First-principles data

## Fe1 Mo2 O8 Tl1 (P-3)
HSE06, on the structure from r2SCAN+U, of the electrons alone, at long wavelengths results
refractive index: 1.912
birefringence: 0.090

## P4 Si2 Te1 Zn3 (C2)
r2SCANh, of the electrons alone, at long wavelengths results
refractive index: 3.014
birefringence: 0.013

## O6 Te1 Ti2 (Pbcn)
HSE06, of the electrons alone, at long wavelengths results
refractive index: 2.314
birefringence: 0.179

## BIBO (BiBO)
revPBE results
remark: it relaxed far from the starting structure; of the electrons alone, at long wavelengths
refractive index: 1.80
birefringence: 0.184
experimental value: refractive index = 1.7854 (single crystal, middle principal value)